First-principles data

According to r²SCAN, double half-Heusler Ti2Ni2InSb has a heat capacity Cv at 50 K of 28.2 J/(mol K), a heat capacity Cv at 100 K of 81.6 J/(mol K), a heat capacity Cv at 200 K of 126.0 J/(mol K), a heat capacity Cv at 298 K of 138.0 J/(mol K), a heat capacity Cv at 600 K of 147.0 J/(mol K) and a heat capacity Cv at 1000 K of 148.8 J/(mol K).

According to r²SCAN, Cs2AgPbF6 [Fm-3m] has a heat capacity Cv at 50 K of 111 J/(mol K), a heat capacity Cv at 100 K of 181 J/(mol K), a heat capacity Cv at 200 K of 225 J/(mol K), a heat capacity Cv at 298 K of 238 J/(mol K), a heat capacity Cv at 600 K of 246 J/(mol K) and a heat capacity Cv at 1000 K of 248 J/(mol K).

At the r²SCAN+rVV10 level, MgIn2SnAs4 [No. 121] shows a heat capacity Cv at 50 K of 68.0 J/(mol K), a heat capacity Cv at 100 K of 128.0 J/(mol K), a heat capacity Cv at 200 K of 175.2 J/(mol K), a heat capacity Cv at 298 K of 188.0 J/(mol K), a heat capacity Cv at 600 K of 196.8 J/(mol K) and a heat capacity Cv at 1000 K of 198.4 J/(mol K).

According to r²SCAN, Ag2TiSnS4 [No. 31] has a heat capacity Cv at 50 K of 80.0 J/(mol K), a heat capacity Cv at 100 K of 128.8 J/(mol K), a heat capacity Cv at 200 K of 170.4 J/(mol K), a heat capacity Cv at 298 K of 184.8 J/(mol K), a heat capacity Cv at 600 K of 195.2 J/(mol K) and a heat capacity Cv at 1000 K of 198.4 J/(mol K).

According to r²SCAN, Dy3S2Cl5 [No. 62] has a heat capacity Cv at 50 K of 79 J/(mol K), a heat capacity Cv at 100 K of 159 J/(mol K), a heat capacity Cv at 200 K of 218 J/(mol K), a heat capacity Cv at 298 K of 234 J/(mol K), a heat capacity Cv at 600 K of 245 J/(mol K) and a heat capacity Cv at 1000 K of 248 J/(mol K).

According to r²SCAN, BiCuOS [P4/nmm] has a heat capacity Cv at 50 K of 34.8 J/(mol K), a heat capacity Cv at 100 K of 60.0 J/(mol K), a heat capacity Cv at 200 K of 82.8 J/(mol K), a heat capacity Cv at 298 K of 91.2 J/(mol K), a heat capacity Cv at 600 K of 97.2 J/(mol K) and a heat capacity Cv at 1000 K of 98.8 J/(mol K).

According to r²SCAN+rVV10, Cd2Zn2Te3Se [C2] has a heat capacity Cv at 50 K of 90.4 J/(mol K), a heat capacity Cv at 100 K of 152.0 J/(mol K), a heat capacity Cv at 200 K of 185.6 J/(mol K), a heat capacity Cv at 298 K of 192.8 J/(mol K), a heat capacity Cv at 600 K of 197.6 J/(mol K) and a heat capacity Cv at 1000 K of 199.2 J/(mol K).

According to r²SCAN, Al3CrS6 [R3] has a heat capacity Cv at 50 K of 23 J/(mol K), a heat capacity Cv at 100 K of 92 J/(mol K), a heat capacity Cv at 200 K of 182 J/(mol K), a heat capacity Cv at 298 K of 215 J/(mol K), a heat capacity Cv at 600 K of 240 J/(mol K) and a heat capacity Cv at 1000 K of 246 J/(mol K).

At the r²SCAN level, Cs2ZnH4 [Pnma] shows a heat capacity Cv at 50 K of 54.6 J/(mol K), a heat capacity Cv at 100 K of 72.8 J/(mol K), a heat capacity Cv at 200 K of 95.9 J/(mol K), a heat capacity Cv at 298 K of 113.4 J/(mol K), a heat capacity Cv at 600 K of 144.2 J/(mol K) and a heat capacity Cv at 1000 K of 161.0 J/(mol K).

According to r²SCAN+U, ZnScCrO4 [No. 74] has a heat capacity Cv at 50 K of 11.9 J/(mol K), a heat capacity Cv at 100 K of 42.0 J/(mol K), a heat capacity Cv at 200 K of 99.4 J/(mol K), a heat capacity Cv at 298 K of 130.9 J/(mol K), a heat capacity Cv at 600 K of 161.7 J/(mol K) and a heat capacity Cv at 1000 K of 169.4 J/(mol K).

According to r²SCAN+U, Ca3ZnCoO6 [C2/c] has a heat capacity Cv at 50 K of 23 J/(mol K), a heat capacity Cv at 100 K of 86 J/(mol K), a heat capacity Cv at 200 K of 176 J/(mol K), a heat capacity Cv at 298 K of 219 J/(mol K), a heat capacity Cv at 600 K of 258 J/(mol K) and a heat capacity Cv at 1000 K of 268 J/(mol K).

According to r²SCAN+U, inverse spinel cobalt gallate (CoGa2O4) [No. 74] has a heat capacity Cv at 50 K of 12.6 J/(mol K), a heat capacity Cv at 100 K of 45.5 J/(mol K), a heat capacity Cv at 200 K of 101.5 J/(mol K), a heat capacity Cv at 298 K of 131.6 J/(mol K), a heat capacity Cv at 600 K of 161.7 J/(mol K) and a heat capacity Cv at 1000 K of 169.4 J/(mol K).

According to r²SCAN, lanthanum zirconium oxide (La2Zr2O7) [No. 12] has a heat capacity Cv at 50 K of 45 J/(mol K), a heat capacity Cv at 100 K of 109 J/(mol K), a heat capacity Cv at 200 K of 185 J/(mol K), a heat capacity Cv at 298 K of 222 J/(mol K), a heat capacity Cv at 600 K of 258 J/(mol K) and a heat capacity Cv at 1000 K of 268 J/(mol K).

According to r²SCAN+U, Ba3Nb2MoO9 [No. 164] has a heat capacity Cv at 50 K of 56 J/(mol K), a heat capacity Cv at 100 K of 142 J/(mol K), a heat capacity Cv at 200 K of 255 J/(mol K), a heat capacity Cv at 298 K of 306 J/(mol K), a heat capacity Cv at 600 K of 354 J/(mol K) and a heat capacity Cv at 1000 K of 366 J/(mol K).

At the r²SCAN+rVV10 level, ZnSnSbAs [No. 9] shows a heat capacity Cv at 50 K of 37.6 J/(mol K), a heat capacity Cv at 100 K of 69.6 J/(mol K), a heat capacity Cv at 200 K of 90.0 J/(mol K), a heat capacity Cv at 298 K of 95.2 J/(mol K), a heat capacity Cv at 600 K of 98.4 J/(mol K) and a heat capacity Cv at 1000 K of 99.2 J/(mol K).

According to r²SCAN, Ba4OF6 [No. 186] has a heat capacity Cv at 50 K of 89 J/(mol K), a heat capacity Cv at 100 K of 173 J/(mol K), a heat capacity Cv at 200 K of 236 J/(mol K), a heat capacity Cv at 298 K of 255 J/(mol K), a heat capacity Cv at 600 K of 270 J/(mol K) and a heat capacity Cv at 1000 K of 273 J/(mol K).

According to r²SCAN+rVV10, ZrGeTeSe3 [No. 36] has a heat capacity Cv at 50 K of 51.6 J/(mol K), a heat capacity Cv at 100 K of 102.6 J/(mol K), a heat capacity Cv at 200 K of 134.4 J/(mol K), a heat capacity Cv at 298 K of 142.2 J/(mol K), a heat capacity Cv at 600 K of 147.6 J/(mol K) and a heat capacity Cv at 1000 K of 148.8 J/(mol K).

According to r²SCAN+rVV10, Ba2BiInS5 [Cmc21] has a heat capacity Cv at 50 K of 81.0 J/(mol K), a heat capacity Cv at 100 K of 148.5 J/(mol K), a heat capacity Cv at 200 K of 198.0 J/(mol K), a heat capacity Cv at 298 K of 211.5 J/(mol K), a heat capacity Cv at 600 K of 221.4 J/(mol K) and a heat capacity Cv at 1000 K of 223.2 J/(mol K).

According to r²SCAN+U, MgFe(CO3)2 [No. 2] has a heat capacity Cv at 50 K of 14 J/(mol K), a heat capacity Cv at 100 K of 58 J/(mol K), a heat capacity Cv at 200 K of 118 J/(mol K), a heat capacity Cv at 298 K of 152 J/(mol K), a heat capacity Cv at 600 K of 205 J/(mol K) and a heat capacity Cv at 1000 K of 230 J/(mol K).

At the r²SCAN+U level, ZnCoPdO4 [No. 74] shows a heat capacity Cv at 50 K of 16.1 J/(mol K), a heat capacity Cv at 100 K of 50.4 J/(mol K), a heat capacity Cv at 200 K of 104.3 J/(mol K), a heat capacity Cv at 298 K of 133.7 J/(mol K), a heat capacity Cv at 600 K of 162.4 J/(mol K) and a heat capacity Cv at 1000 K of 170.1 J/(mol K).

At the r²SCAN+U level, CaMnTi2O6 [P42mc] shows a heat capacity Cv at 50 K of 21 J/(mol K), a heat capacity Cv at 100 K of 73 J/(mol K), a heat capacity Cv at 200 K of 153 J/(mol K), a heat capacity Cv at 298 K of 194 J/(mol K), a heat capacity Cv at 600 K of 232 J/(mol K) and a heat capacity Cv at 1000 K of 243 J/(mol K).

According to r²SCAN+U, nickel sulphate (NiSO4) [No. 63] has a heat capacity Cv at 50 K of 10.8 J/(mol K), a heat capacity Cv at 100 K of 37.2 J/(mol K), a heat capacity Cv at 200 K of 73.8 J/(mol K), a heat capacity Cv at 298 K of 96.0 J/(mol K), a heat capacity Cv at 600 K of 127.8 J/(mol K) and a heat capacity Cv at 1000 K of 140.4 J/(mol K). When it is measured, the heat capacity is 97.7 J/(mol K) (298.15 K).

According to r²SCAN+U, SrVO3 [P-1] has a heat capacity Cv at 50 K of 19.5 J/(mol K), a heat capacity Cv at 100 K of 45.5 J/(mol K), a heat capacity Cv at 200 K of 78.5 J/(mol K), a heat capacity Cv at 298 K of 96.0 J/(mol K), a heat capacity Cv at 600 K of 115.5 J/(mol K) and a heat capacity Cv at 1000 K of 121.0 J/(mol K).

According to r²SCAN+U, Ga2AlVO6 [No. 15] has a heat capacity Cv at 50 K of 14 J/(mol K), a heat capacity Cv at 100 K of 54 J/(mol K), a heat capacity Cv at 200 K of 129 J/(mol K), a heat capacity Cv at 298 K of 175 J/(mol K), a heat capacity Cv at 600 K of 226 J/(mol K) and a heat capacity Cv at 1000 K of 240 J/(mol K).